Computed values

| compound | method | elastic modulus c11 [GPa] | elastic modulus c12 [GPa] | elastic modulus c44 [GPa] | observed |
|---|---|---|---|---|---|
| Si-I | r2SCAN | 168 | 61.5 | 81.3 | C11 = 165.64 GPa (single crystal, 298 K, pure, ultrasonic), C12 = 63.94 GPa (diamond, single crystal), C44 = 80 GPa (cubic, single crystal, 298 K, adiabatic) |